When cubic YScRu4 [F-43m, #216] is calculated with r2SCAN, the total magnetic moment per atom is 0.1 Bohr magnetons per atom. When monoclinic MnFe3F12 [C2/c, #15] is calculated with r2SCAN+U, the total magnetic moment per atom is 0.0 Bohr magnetons per atom. When rhombohedral MgSO3 [R-3, #148] is calculated with r2SCAN, the total magnetic moment per atom is 0.0 Bohr magnetons per atom. When alpha-Sr2CrO4 [I4/mmm] is calculated with r2SCANh, the total magnetic moment per atom is 0.0 Bohr magnetons per atom.